| Compound | Symmetry | Method | Remark | Result |
|---|---|---|---|---|
| hexagonal molybdenum monoarsenide (MoAs) | No. 187 | PET-OMAD-S (machine-learned potential) | - | entropy S at T = 298.15 K 55.58 J/(mol K) |
| melt-quenched amorphous Ge–Se–S (32 at.% Ge, 43 at.% Se and 25 at.% S) | - | r2SCAN+rVV10 | a learned potential made the glass | phonon entropy S<sub>ph</sub> (T = 300 K) 4.34 k_B per atom; zero-point energy per atom 34.1 meV/atom |
| orthorhombic Pd<sub>3</sub>ScO<sub>6</sub> | No. 65 | DFT-r2SCAN | - | convex hull distance ΔE<sub>hull</sub> 41 meV/atom; energy of cohesion 4.67 eV/atom; DOS at the Fermi level 0.26 per eV per atom; Sommerfeld parameter γ from the bare DOS at E<sub>F</sub> 6.1 mJ/(mol K²); calculated density 6.71 g/cc |
| monoclinic V<sub>4</sub>C<sub>2</sub>AsP<sub>3</sub> | No. 6 | PBEsol+DMFT | - | γ<sub>el</sub> 11.59 mJ/(mol K²) |